{"compound": "Bi2TeF4", "space_group": "R-3m", "method": "HSE06", "calculated direct gap Eg^dir [eV]": 2.31}
{"compound": "BiInSe2S", "space_group": "R3m", "method": "HSE06", "calculated direct gap Eg^dir [eV]": 1.72}
{"compound": "LiBeF3", "space_group": "R-3", "method": "HSE06", "calculated direct gap Eg^dir [eV]": 9.85}
{"compound": "AsCl5", "space_group": "R3m", "method": "r2SCAN+D4", "calculated direct gap Eg^dir [eV]": 1.92}
{"compound": "Na2CrO3", "space_group": "C2/c", "method": "r2SCAN+U", "calculated direct gap Eg^dir [eV]": 2.08}
{"compound": "Na3SbO4", "space_group": "P2/c", "method": "HSE06", "calculated direct gap Eg^dir [eV]": 4.15}
{"compound": "Ca2Lu2O5", "space_group": "R3m", "method": "HSE06", "calculated direct gap Eg^dir [eV]": 4.39}
{"compound": "Ar2Hg", "space_group": "P-3m1", "method": "HSE06", "calculated direct gap Eg^dir [eV]": 2.64}